Calculated properties

compound  symmetry  theory  remark  net moment per formula unit [μB]
AgAuCoO2  C2/c  PBE+U  -  0.00
CoPd2Al2  Cmmm  r2SCAN meta-GGA  -  0.00
AlCoCu  P3m1  DFT (PBE)  another spin order may be lower  1.10
Ga2Pu  Fd-3m  TM  another spin order may be lower  5.51
Ge2NpPd2  I4/mmm  HSE06 hybrid DFT  other calculations of this phase find no net moment  4.32
C6H5OF  P21  HSE06+D3  -  0.00
Cr3O15W2  I-4  r2SCAN meta-GGA  -  0.00
F6NO2P  R-3  optB86b-vdW  -  0.00
PtScTe  P-3m1  r2SCAN meta-GGA  -  0.00
NiGeF4  Pmn21  HSEsol  other calculations of this phase find no net moment  2.00
beta-cristobalite O2Si  I-42d  HSE06 hybrid DFT  -  0.00
Sr2IrO4  I4/mmm  r2SCAN meta-GGA  the magnetic order is undecided  0.94
Co4F3Li3O4  I4/mmm  DFT (PBE)  another spin order may be lower  11.74
KCo3O4  Pmn21  r²SCAN+U  -  2.0
BeCa2P2  I-42d  HSE06 hybrid DFT  -  0.00
N5TlZr3  Cmcm  r2SCAN meta-GGA  -  0.00
ZnF3  I4/mcm  DFT (PBEsol)  -  0.00
normal spinel Al2MgO4  -  r²SCAN+U+rVV10  -  0.00
Fe2O9Se3  P63/m  r²SCAN+U  in its own antiferromagnetic order  0.00
LiO3Sc2  C2/m  r2SCAN meta-GGA  -  0.00
CoLa2O12PbSrTe2  R3  r2SCAN meta-GGA  doubtful: two programs disagree under PBEsol; another spin order may be lower  3.00
CaOsS3  Pm-3m  BLYP  another spin order may be lower  2.12
B10Co3Nb5  C2/m  r2SCAN meta-GGA  -  0.00
HfNb2O7  P63/mmc  DFT (PBE)  -  0.00